First-principles data

Q: What does r2SCAN give for LiCuSe in P4/nmm?
A: The total magnetic moment is 0.00 μB per formula unit.

Task: estimate the r2SCAN result for CdSiP2 in I-42d.
Answer: M_tot per f.u. 0.00 μ_B

Task: estimate the r2SCAN result for Ag₂TeS₃ in Cc.
Answer: net moment per formula unit 0.00 μB

Q: What does r2SCAN give for Li₄TcH₆ in C2/c?
A: The total magnetic moment is 1.00 μB per formula unit.

Q: What does r2SCAN give for VAu5Ag2 in I4/mmm (remark: another spin order may be lower)?
A: The net magnetic moment is 2.74 μB/formula unit.

Task: estimate the PBEsol result for YVO₃ in Pm3̄m (remark: doubtful).
Answer: net magnetisation 0.45 μB per formula unit

Q: What does r2SCAN give for Ba₂AcTaO₆ in C2/m?
A: The magnetic moment is 0.00 μB/formula unit.

Q: What does WC give for DyH3 in P63/mmc (remark: another spin order may be lower)?
A: The M_tot per f.u. is 4.87 μ_B.

Task: estimate the r2SCAN result for Cs₆Tl₂Pb₃Sn₄ in P1.
Answer: total spin moment 0.00 μB per formula unit

Q: What does r2SCAN+U give for Sr₃Fe₂GeO₉ in P3̄m1?
A: The net moment is 8.33 μB/formula unit.

Q: What does r2SCAN+rVV10 give for Y2GeN2 in P4/nmm?
A: The net magnetic moment is 0.00 μB/formula unit.

Task: estimate the r2SCAN result for KCoZn₃F₉ in Cc (remark: another spin order may be lower).
Answer: magnetic moment 3.00 μB per formula unit

Task: estimate the r2SCAN result for LiHoO2 in R-3m (remark: other calculations of this phase find no net moment).
Answer: net moment per formula unit 4.0 μB

Q: What does mBEEF give for SrOsFeSe₆ in P3̄1m (remark: not the ground state; doubtful: the cells may differ in a second way, such as a distortion that only some of them made, so their differences needn't come from the stated change)?
A: The total spin moment per formula unit is 2.65 μB.

Task: estimate the r2SCAN+rVV10 result for α-Hg3S2Cl2 in I213.
Answer: total magnetic moment 0.00 μB per formula unit

Q: What does r2SCAN give for Fe₃Pb₂ in R3̄m?
A: The net moment is 7.81 μB/formula unit.